Simulation summary

We ran r2SCAN+rVV10 on a Bi$_{Sn}$ center (site 2 of 3) in trigonal PtSn$_3$S$_3$Se$_5$ [No. 156] (substitution level 1/9) and found that its calculated largest E$_g$ near the Fermi energy is 0.422 eV and its calculated energy gap between occupied and unoccupied states is 0.000 eV.
We ran r2SCAN+SOC on RhMnCaAs₂ [I-4m2, No. 119] and found that its As orbital moment for magnetization along [2 0 −3] is 0.002 μ_B and its As orbital moment for magnetization along [1 0 0.08] is 0.002 μ_B.